With r2SCAN with spin–orbit coupling, we obtain for valence-band holes in BaCuS2SeY in Cmcm, no. 63 a largest ratio of power factor to scattering time at 300 K of 8.7 ×10¹⁰ W/(m K² s), a largest ratio of power factor to scattering time at 600 K of 21 ×10¹⁰ W/(m K² s) and a largest ratio of power factor to scattering time at 900 K of 29 ×10¹⁰ W/(m K² s).

With WC, we obtain for Ba2FeHfO6 in Fm-3m, no. 225 a net magnetic moment μ of 0.20 μB/atom.

With an optimally tuned hybrid with spin-orbit coupling, we obtain for In2MgO4 in P4122, no. 91 a calculated band-gap energy of 3.85 eV.

With LDA, we obtain for CmS2 in P21/m, no. 11 (+1.6% uniaxial strain along [001]) a net magnetic moment μ of 0.00 μB/atom.

With PBEsol+DMFT at 600 K with a fixed double counting, paramagnetic, we obtain for InNiPt2 in P4/mmm, no. 123 a band gap of the paramagnetic state from DMFT of 0.0 eV, a mass enhancement m*/m from DFT+DMFT of 1.50, a DMFT electronic specific heat coefficient per formula unit of 13.5 mJ/(mol K²), a largest instantaneous local magnetic moment along one axis from DMFT of 1.02 μ_B and a largest persistent on-site moment along one axis in the paramagnetic DMFT solution of 0.30 μ_B.

Calculations on WIr2 in C2/m with r2SCAN yield a calculated band-gap energy of 0.00 eV.

Calculations on Cr2Ga in I4/mmm, no. 139 with PBEsol+DMFT yield a largest long-lived d-shell local moment in the paramagnetic state of 0.282 μ_B, a largest instantaneous d-shell moment m_inst of 1.962 μ_B and a quasiparticle mass enhancement of 1.347.

With r2SCAN+rVV10, we obtain for the (0 1 3) surface plane of KSe6U2 in Immm, no. 71 (terminated by Se over Se and Se) a mean tensile surface stress (τ11 + τ22)/2 of 0.9 N/m.

Calculations on C2FeO6Sr in P-1, no. 2 with HSE06 yield a largest absolute integrated magnetization in any Fe atomic sphere of 3.48 μ_B.

Calculations on BSeF in Amm2 (on the lattice of BSF) with HSE06+D3 yield a calculated band-gap energy of 2.89 eV.

With r2SCAN, we obtain for CaPdZn11 in C2/m, no. 12 a σ_abs/V for a small spherical nanoparticle in water at λ = 400–700 nm of 14 μm²/μm³ and a σ_abs/V for a small spherical nanoparticle in water at λ = 700–1350 nm of 2.7 μm²/μm³.

With r2SCAN with spin–orbit coupling, we obtain for valence-band holes in Dion–Jacobson Nb3O10RbSr2 a 300 K Seebeck coefficient when doped to 1e+18 carriers per cubic centimeter of 744 uV/K, a 300 K Seebeck coefficient when doped to 1e+19 carriers per cubic centimeter of 545 uV/K, a 300 K Seebeck coefficient when doped to 1e+20 carriers per cubic centimeter of 348 uV/K and a 300 K Seebeck coefficient when doped to 1e+21 carriers per cubic centimeter of 158 uV/K.